Calculated properties

Q: What does RPA@r2SCAN give for AlIrPdZr [F-43m, No. 216]?
A: The heat of formation is -0.88 eV/atom.

Q: What does PET-OMat-S (machine-learned potential) give for AuTi3Zn2 [P4mm, No. 99]?
A: The heat of formation is -0.24 eV/atom.

Task: estimate the r2SCAN result for In3Sb3Ti10 [P-62m, No. 189].
Answer: heat of formation -0.37 eV/atom

Q: What does r2SCAN give for Eu3Ga2P4 [C2/c, No. 15]?
A: The heat of formation is -1.06 eV/atom.

Q: What does r2SCAN give for AlB3Ga2 [P-1, No. 2]?
A: The heat of formation is 0.07 eV/atom.

Q: What does r2SCAN+rVV10 give for Fr2NpS3 [C2/c, No. 15]?
A: The heat of formation is -1.61 eV/atom.

Q: What does r2SCAN give for BaPd2Zn2 [Fddd, No. 70]?
A: The heat of formation is -0.55 eV/atom.

Task: estimate the r2SCAN+rVV10 result for H6HfK2O6 [R-3, No. 148].
Answer: heat of formation -1.84 eV/atom

Task: estimate the r2SCAN+rVV10 result for Mg2SnSe4 [Pnma].
Answer: heat of formation -1.02 eV/atom

Task: estimate the r2SCAN+rVV10 result for Ag2CsRb3Sb2 [Pm, No. 6].
Answer: heat of formation -0.47 eV/atom

Q: What does r2SCAN give for Co4CuPt3 [Cm] (remark: doubtful: it includes the strain energy of another functional's geometry)?
A: The heat of formation is -0.06 eV/atom.

Task: estimate the r2SCAN result for Hf2N4TiZr [Pmmm, No. 47].
Answer: heat of formation -1.97 eV/atom